Crystal, Space group, Theory, Result
orthorhombic Ba2MnHfTe5, "Cmc21, No. 36", r2SCAN+rVV10, size of the spin moment per manganese atom with spin-orbit interaction included 4.23 μB
RbAgCdTe2, I-4m2, HSE06+D3, cell volume per atom 30 Å3/atom